According to PBEsol, diniobium carbide (Nb2C) (space group P-3m1, No. 164) has a density of states within about 0.4 eV of the Fermi level of 0.521 states/eV per atom. According to r2SCAN, titanium niobium oxide (TiNb2O7) (space group Cm, No. 8) has an electron mass (along b) of 0.52 m_e, an electron mass (at 4° from [10−1]) of 1.3 m_e and an electron mass (at 25° from the normal to the ab plane) of 2.1 m_e. At the r2SCAN level, BaNi2P3 (space group Cmcm, No. 63) shows a daylight through a 10 nm film of 37 %, a width of hyperbolic range of 0.00 eV and a mean interband ε2 from 800 to 2500 nm of 20. According to r2SCAN, Rb2PdF5 (space group P4/mmm, No. 123) ((100) biaxial strain, ε∥ = +2.4%, ε⊥ = 0) has a mean distance to the nearest neighbour of 2.257 Å, a shortest distance from Rb to its first shell of neighbours of 3.024 Å and a longest distance from Rb to its first shell of neighbours of 3.096 Å. At the r2SCAN level, HfFe4Au (space group F-43m, No. 216) shows a mean Bader basin volume (Hf) of 13.2 Å³, a mean Bader basin volume (Fe) of 12.5 Å³ and a mean Bader basin volume (Au) of 20.4 Å³. According to r²SCAN+D3(BJ), TaHfMoS6 (space group P3m1, No. 156) (remark: without LO-TO splitting) has a highest zone-center phonon frequency of 436 cm⁻¹. According to r²SCAN+rVV10, SnSeS4 (space group P2/m, No. 10) has a computed smallest direct gap of 1.640 eV. According to r2SCAN, the (012) surface of Ti2GeSi (space group P21/m) (ending in TiGeSi over Ti) has a tensile surface stress averaged over directions of 2.3 N/m. At the r²SCAN+rVV10 level, Pt2Zn3Sn2 (space group P63/mmc, No. 194) shows a bulk modulus of 130 GPa. At the r²SCAN+rVV10 level, CrSnSe4 (space group C2/m, No. 12) shows a layer thickness between outermost nuclei of 3.17 Å, a layer spacing in the crystal of 5.85 Å and a shortest contact between layers of 3.60 Å. According to HSE06, a (010) slab of LiSrBS3 (space group Pnma, No. 62) (half a layer of Li termination above S, from the bulk band edges) has a surface ionization energy of 6.0 eV. According to r2SCAN, Ca3Al2Si4 (space group C2/m, No. 12) (remark: metallic, and in good metals electrons carry most of the heat) has a bulk over shear modulus of 1.47, a longitudinal sound speed of 6.77 km/s, a transverse sound speed of 4.05 km/s, a mean sound speed of 4.48 km/s, a Debye temperature of 481 K and a minimum lattice thermal conductivity of 1.1 W/(m K).